BaGeF [R-3m] | r2SCAN meta-GGA | volume of the unit cell (hexagonal axes) 431.7 Å³ | number of formula units Z 6
CuFe3O6 [Cm] | r2SCAN meta-GGA | volume of the unit cell 214.0 Å³ | number of formula units Z 2
La2MgSnTe6 [C2/m] | r2SCAN+rVV10 | volume of the unit cell 631.4 Å³ | number of formula units Z 2
MgGa [Pm-3m] | MS-PBEl | volume of the unit cell (Z = 1) 38.07 Å³ | volume per atom 19.04 Å³
C4H12Si [Pnma] | r2SCAN+rVV10 | volume of the unit cell (Z = 4) 620.8 Å³
Rb2MgCrCl6 [I4/mmm] | r2SCAN+U+rVV10 | volume of the unit cell 498.6 Å³ | number of formula units Z 2
Y8TiN6 [R-3] | r2SCAN+rVV10 | volume of the unit cell (hexagonal axes, Z = 3) 783.5 Å³ | volume per atom 17.41 Å³
YAlCO [R-3m] | r2SCAN meta-GGA | volume of the unit cell (hexagonal axes, 24 atoms) 320.4 Å³